| Formula | Symmetry | System | Functional | Remark | Result |
|---|---|---|---|---|---|
| HgCu₂GeTe₂Se₂ | No. 5 | substitutional Al on the Ge site | hybrid DFT (HSE06) | - | ε(−/0) − Ev 0.06 eV; Ec − ε(−/0) 0.36 eV |
| Cu2MgO4 | I41/a | Cl on O's site | r2SCAN with HSE06 band edges | further charges may be stable | ε(0/+) − Ev 2.00 eV; Ec − ε(0/+) 0.12 eV |
| 2H-aluminum nitride | - | C–B defect pair (C_{N}–B_{Al}) | DFT (r2SCAN) | B_Al–C_N(+3) has rearranged away from the named sites | ε(2+/3+) − Ev 0.33 eV |
| InMg₂SbN₄ | No. 31 | substitutional C on the N site, Wyck. 2a, frac. coords. 0 0.35 0.1 | DD-RSH-CAM | - | ε(2+/3+) − Ev 1.40 eV; Ec − ε(2+/3+) 1.29 eV; ε(−/0) − Ev 2.21 eV; Ec − ε(−/0) 0.48 eV |
| SnBiSbO₆ | No. 163 | substitutional N on the O site | DD-RSH-CAM | further charges may be stable | ε(−/0) − Ev 1.93 eV; Ec − ε(−/0) 2.28 eV |
| Sc₃YO₆ | No. 206 | substitutional Zr on the Y site | r2SCAN with HSE06 band edges | - | ε(0/+) − Ev 4.83 eV; Ec − ε(0/+) 0.58 eV |
| alpha-gallium nitride | - | F interstitial | hybrid DFT (HSE06) | F_i can rearrange into a lower defect | ε(−/+) − Ev 0.73 eV; Ec − ε(−/+) 2.47 eV |
| amorphous Si3N4 | - | B on Si's site, mean over sites | hybrid DFT (HSE06) | this method failed its lab check in oxides; a learned potential made the glass; the carrier often lies away from the defect | ε(−/0) − Ev 0.82 eV; Ec − ε(−/0) 3.39 eV |